DFT results

Rb3Mn2Se4 (C2/c) was studied in r2SCAN+rVV10, where its E_f equals -1.17 eV per atom.
K2SiH6 (P-3m1) was studied in r2SCAN+D4 (remark: doubtful: it includes the strain energy of another functional's geometry), where its E_f equals -0.25 eV per atom.
NaTl3Cu4Te2O12 (C2/m) was studied in r2SCAN, where its E_f equals -1.00 eV per atom.
Li3Mn5Cr3O16 (Cm) was studied in r2SCAN+U, where its E_f equals -2.13 eV per atom.
NiPbF₆ (#148) was studied in PBEsol, where its E_f equals -1.83 eV per atom.
Within PET-MAD-S 1.6 (machine-learned potential), LaAl3C3 (P63/mmc) is found to have an E_f of -0.31 eV per atom.
Within r2SCAN+U, SrCr₂SnO₆ (#146) is found to have an E_f of -2.38 eV per atom.
ZnGe2MoO8 (P2) was studied in r2SCAN, where its E_f equals -1.82 eV per atom.
Within BLYP, MoTeSeF (#10) (m/n superlattice, m = 1, n = 1) (remark: doubtful: it includes the strain energy of another functional's geometry) is found to have an E_f of -0.65 eV per atom.
Within PBEsol, K₂PbSnBi₂ (#156) is found to have an E_f of -0.24 eV per atom.
Within optB88-vdW, CuCoS₂ (#11) is found to have an E_f of -0.50 eV per atom.
Within r2SCAN+U, LiCo(CO₃)₂ (#148) is found to have an E_f of -1.61 eV per atom.
Within r2SCAN+rVV10, Hf₂CO₂ (#194) is found to have an E_f of -2.46 eV per atom.
Within MACE-MPA-0 (machine-learned potential), Cu4AgSn (C2) is found to have an E_f of 0.05 eV per atom.
Within r2SCAN+rVV10, Ca₂YbSb₂ (#164) is found to have an E_f of -1.14 eV per atom.
Within r2SCAN, Mg₂CdZnO₄ (#99) is found to have an E_f of -2.13 eV per atom.
Within r2SCAN, Y₂CoIr₂ (#71) is found to have an E_f of -0.68 eV per atom.
Within TM, Ag₄PbBi (#216) is found to have an E_f of 0.02 eV per atom.
Within r2SCAN+rVV10, Ni₂Ir₂Cu (#12) is found to have an E_f of 0.07 eV per atom.
Within PBEsol, Ag₂InSnSb₂ (#160) is found to have an E_f of 0.04 eV per atom.
Pr₂CBr (#194) was studied in r2SCAN, where its E_f equals -1.08 eV per atom.
AgCuIn₂Te₄ (#121) was studied in r2SCAN+rVV10, where its E_f equals -0.32 eV per atom.
Within LDA, Ga₅Al₃Se₇S (#156) (remark: doubtful: it includes the strain energy of another functional's geometry) is found to have an E_f of -0.62 eV per atom.
Within r2SCAN+U, Ac₄Ni₃FeO₁₂ (#2) is found to have an E_f of -2.58 eV per atom.
Within PET-OMat-S (machine-learned potential), ScAl₂N₃ (#119) is found to have an E_f of -1.44 eV per atom.
Within vdW-DF2, Ir₂PtNi (#123) (remark: doubtful: it includes the strain energy of another functional's geometry) is found to have an E_f of 0.21 eV per atom.
Co₄Ir₅ (#139) was studied in r2SCAN, where its E_f equals 0.09 eV per atom.
Within HSE06, chalcopyrite AgFeSe₂ is found to have an E_f of -0.41 eV per atom.
Ca₃SeTe₂ (#71) was studied in LDA, where its E_f equals -1.83 eV per atom.
In4GeS3 (I4/mmm) was studied in PBEsol, where its E_f equals -0.36 eV per atom.
Ni2Cu8Zn (C2/m) was studied in r2SCAN, where its E_f equals -0.02 eV per atom.
LiTiO2 (C2/m) was studied in PBEsol, where its E_f equals -2.72 eV per atom.